AlSnCsF$_{6}$ (space group P1, triclinic) by r2SCAN (remark: doubtful; without LO-TO splitting) → highest Γ-point phonon frequency 643 cm^-1
ZnAgBa$_{2}$ (space group P4/mmm, tetragonal) by r2SCAN → electronic DOS at the Fermi energy 0.96 per eV per atom
Mo$_{2}$FeBaO$_{8}$ (space group C2/m, monoclinic) by r2SCAN+U → distance to the convex hull 39 meV atom⁻¹, mass per unit volume 4.15 g/cc
GaRuCrHf (space group F$\bar{4}$3m, cubic) by r2SCAN → E$_{form}$ -0.5 eV per atom
Al$_{2}$Cu$_{5}$Sc (space group P4/mmm, tetragonal) by r2SCAN → elastic stiffness C11 234 GPa, elastic stiffness C12 37.9 GPa, elastic stiffness C13 109 GPa, elastic stiffness C33 163 GPa, elastic stiffness C44 92.3 GPa, elastic stiffness C66 26.2 GPa
NaScO$_{2}$(10$\bar{1}$4) deposited on Rb$_{2}$HgO$_{2}$(001) by r2SCAN+rVV10 with HSE06 band edges → band offset VBM(NaScO$_{2}$) − VBM(Rb$_{2}$HgO$_{2}$) -0.112 eV, band offset CBM(NaScO$_{2}$) − CBM(Rb$_{2}$HgO$_{2}$) 2.28 eV
Zr6GaP2 (space group P-62m) by r2SCAN → Im ε$_{inter}$ at ħω = 3 eV 13, Im ε$_{inter}$ at ħω = 5 eV 10
AlAg$_{6}$Mg$_{2}$ (space group P4$_{2}$/mnm, tetragonal) by r2SCAN → Im ε$_{inter}$ at ħω = 3 eV 7.2, Im ε$_{inter}$ at ħω = 5 eV 3.0
OsHgCa$_{2}$O$_{6}$ (space group R3, rhombohedral) by r2SCAN → distance to the convex hull 47 meV atom⁻¹, cohesive energy 4.84 eV per atom, mass per unit volume 6.49 g/cc, ΔE$_{f}$ with SOC -1.865 eV per atom
Au$_{3}$Sr$_{2}$Sb (space group Fmmm, orthorhombic) by r2SCAN → reflectance (λ = 450 nm) 43 %, reflectance (λ = 550 nm) 45 %, reflectance (λ = 633 nm) 53 %, reflectance (λ = 650 nm) 53 %
NpScSr$_{2}$O$_{6}$ (space group P2$_{1}$/c, monoclinic) by r2SCAN → m$_{e}$* (DOS) 9.7 m0, N$_{c}$ at room temperature 7.5e+20 cm⁻³, gap to the next-higher conduction band in the same spin channel 0.00 eV, hole effective mass m$_{h}$* 8.2 m0, DOS effective mass m*$_{DOS}$ (holes) 7.0 m0, VB effective density of states at room temperature 4.6e+20 cm⁻³
GaGe$_{2}$Sb (space group I$\bar{4}$2d, tetragonal) by r2SCAN, harmonic → upper limit of the r2SCAN phonon spectrum 275 cm^-1, ω$_{min}$ at cell-doubling q-points (r2SCAN, negative if imaginary) 50 cm^-1, first phonon band gap edge ratio from r2SCAN (upper/lower, 1 when there is no gap) 1.04, C$_{V}$ per unit volume at 298 K (r²SCAN, harmonic) 1.499 MJ/(m³·K)
Ag$_{2}$CaSiSTe$_{3}$ (space group Cm, monoclinic) by HSE06 → atomic volume 30 Å^3/atom
BiYRb$_{2}$Te$_{4}$ (space group P2/m, monoclinic) by r2SCAN+rVV10 → calculated smallest valence-to-conduction band separation at the same k-point 1.99 eV, calculated band-gap energy (incl. SOC) 1.24 eV
RbTmO$_{2}$(10$\bar{1}$4) covered by InS(100), fit 2 by r2SCAN+rVV10 → work of separation per unit area 0.211 J/m^2, d$_{min}$ (film–substrate) 3.21 angstrom, dipole-induced potential shift at the interface 1.61 eV
cristobalite-type BAsO4 (space group I-4), Be on B's site by r2SCAN with HSE06 band edges (remark: further charges may be stable) → E$_{ZPL}$ (electron capture, initial charge 0) 5.22 eV, lattice relaxation energy for electron capture by the 0 charge state 1.31 eV, mean phonon energy of the q → q − 1 electron-capture transition with q = 0 83 meV, lower-bound Huang-Rhys factor for capture of an electron by the defect with charge 0 15.8, classical electron capture barrier ΔE$_{b}$ (initial charge 0) 2.91 eV, peak emission energy E$_{em}$ for electron capture at charge 0 (if radiative) 3.91 eV
Ir$_{2}$CrMg (space group P4/mmm, tetragonal) by r2SCAN → reflectance (λ = 450 nm) 58 %, reflectance (λ = 550 nm) 62 %, reflectance (λ = 633 nm) 62 %, reflectance (λ = 650 nm) 62 %
SnIn$_{2}$Ir$_{3}$Y$_{3}$ (space group Amm2, orthorhombic) by r2SCAN → Fermi-level DOS projected onto Y 4d orbitals (per eV per Y atom) 0.70, Fermi-level DOS projected onto Ir 5d orbitals (per eV per Ir atom) 0.44, Fermi-level DOS projected onto In 5s orbitals (per eV per In atom) 0.040, Fermi-level DOS projected onto In 5p orbitals (per eV per In atom) 0.55, Fermi-level DOS projected onto Sn 5s orbitals (per eV per Sn atom) 0.037, Fermi-level DOS projected onto Sn 5p orbitals (per eV per Sn atom) 0.56
Cu$_{5}$SrGe$_{2}$ (space group Immm, orthorhombic) by r2SCAN → CIELAB lightness L* 81, CIELAB a* 2, CIE b* 19, chroma in the CIE L*a*b* colour space 20
CaSiTeO6 (space group P312) by a fit to the RPA's screening (on r2SCAN's bands) → range-separation parameter μ 1.46 Å⁻¹
AgMn2InSe4 (space group I-42m), at 300 K by r2SCAN+rVV10 → κ$_{ph}$ 1.5 W/mK, lattice thermal conductivity κ$_{pure}$ of isotopically pure material 1.5 W/mK, lattice thermal conductivity κ$_{L}$ for 100 nm grains 1.0 W/mK, lattice thermal diffusivity 0.97 mm²/s, isochoric heat capacity per unit volume 1.52 MJ/(m³ K), mode-heat-capacity-weighted average anharmonic linewidth as a percentage of frequency 3.1
La$_{2}$Te$_{5}$ (space group Cmcm, orthorhombic) by r2SCAN+rVV10 → reflectance (λ = 450 nm) 31 %, reflectance (λ = 550 nm) 24 %, reflectance (λ = 633 nm) 48 %, reflectance (λ = 650 nm) 52 %
ZnY$_{4}$Ge$_{3}$ (space group P4/mmm, tetragonal) by mBEEF → calculated E$_{gap}$ 0.0 eV
AlIn$_{2}$Ir$_{3}$ (space group P4/mmm, tetragonal), (001) plane strained biaxially by +1.2% by PBEsol (remark: without LO-TO splitting) → highest Γ-point phonon frequency 355 cm^-1
non-crystalline (SnO$_{2}$)$_{0.644}$(ZnO)$_{0.226}$(Ga$_{2}$O$_{3}$)$_{0.079}$(Al$_{2}$O$_{3}$)$_{0.051}$ by r2SCAN+rVV10 (remark: a learned potential made the glass) → mean Born effective charge (BEC) on aluminum atoms 2.96 e, mean Born effective charge (BEC) on gallium atoms 2.95 e, mean Born effective charge (BEC) on oxygen atoms -2.03 e, mean Born effective charge (BEC) on tin atoms 4.03 e, mean Born effective charge (BEC) on zinc atoms 2.19 e
NbTiO$_{4}$ (space group Cmmm, orthorhombic) by r2SCAN+U → B 208 GPa
WNb$_{3}$CN$_{2}$ (space group Imm2, orthorhombic) by LDA → density of states N(E) averaged over approximately E$_{F}$ ± 0.2 eV 0.366 states/eV per atom
Al$_{2}$GaLaO$_{6}$ (space group P$\bar{1}$, triclinic) by DSH → calculated E$_{gap}$ 6.9 eV
CoKO$_{2}$ (space group P4/nmm, tetragonal) by r2SCAN → bulk modulus B$_{0}$ 75 GPa
C$_{14}$H$_{20}$CoN$_{10}$O$_{8}$ (space group P$\bar{1}$, triclinic) by r2SCAN+rVV10 → per-atom electron population of the occupied Co(3d) states 7.2, occupied Co 3d band center relative to the valence band maximum -1.75 eV, per-atom electron population of the occupied C(2p) states 2.2, occupied C 2p band center relative to the valence band maximum -6.82 eV, per-atom electron population of the occupied O(2p) states 4.9, occupied O 2p band center relative to the valence band maximum -5.29 eV
Na$_{2}$O(110) covered by TaB$_{2}$(10$\bar{1}$1) by r2SCAN+rVV10 → d$_{min}$ (film–substrate) 1.90 angstrom, dipole-induced potential shift at the interface 3.05 eV
La$_{2}$MgSiS$_{6}$ (space group R$\bar{3}$, rhombohedral) by PBEsol → E$_{form}$ -1.5 eV per atom